Simulation summary

formula  symmetry  method  result
GeTe  I4mm  optB86b-vdW  unit cell volume (4 atoms) 108.0 Å³
K2PaNpTe4  P2/m  r2SCAN+rVV10  unit cell volume (8 atoms) 288.2 Å³; volume per atom 36.03 Å³
GeSiCSn  P3m1  MACE-MPA-0 (machine-learned potential)  volume of the conventional unit cell 226.0 Å³; number of atoms in the cell 12; volume per atom 18.83 Å³
Sr2InBi2 intermetallic  Cmc21  r2SCAN+rVV10  unit cell volume (20 atoms) 708.8 Å³
KHf4CN4  R-3m  DFT (r2SCAN)  volume of the unit cell (hexagonal axes, 30 atoms) 393.9 Å³
Ti2AlB (titanium aluminum boride)  P63/mmc  MACE-MPA-0 (machine-learned potential)  unit cell volume 117.0 Å³; number of atoms in the cell 8
CoMoO(PO4)  C2/c  DFT (r2SCAN)  conventional cell volume (Z = 4) 373.1 Å³
Ti4TaV3Mn2 intermetallic  Amm2  hybrid DFT (HSE06)  unit cell volume 290.5 Å³; number of atoms in the cell 20